{"compound": "SrTa2Pt2", "space_group": "I4/mmm", "method": "PET-OMat-S (machine-learned potential)", "elastic constant C44 [GPa]": 42.06, "Poisson's ratio (Hill average)": 0.319, "longitudinal speed of sound in a polycrystal [km/s]": 3.514, "transverse speed of sound in a polycrystal [km/s]": 1.813, "elastic Debye temperature [K]": 214.2}
{"compound": "CaPtO3", "space_group": "P6322", "method": "GGA-PBEsol", "elastic constant C44 [GPa]": 45.00, "highest zone-centre vibration of the computed cell [cm⁻¹]": 622.1, "Poisson's ratio (Hill average)": 0.312, "longitudinal speed of sound in a polycrystal [km/s]": 4.898, "transverse speed of sound in a polycrystal [km/s]": 2.562, "elastic Debye temperature [K]": 357.7}
{"compound": "K2NaP", "space_group": "P63/mmc", "method": "SevenNet-0 (machine-learned potential)", "elastic constant C44 [GPa]": 10.45, "Poisson's ratio (Hill average)": 0.309, "longitudinal speed of sound in a polycrystal [km/s]": 4.110, "transverse speed of sound in a polycrystal [km/s]": 2.160, "elastic Debye temperature [K]": 228.3}
{"compound": "SrAg2Te2", "space_group": "P-3m1", "method": "HISS", "remark": "doubtful: the cell is unstable against strain in DFT", "elastic constant C44 [GPa]": 5.11, "Poisson's ratio (Hill average)": 0.374}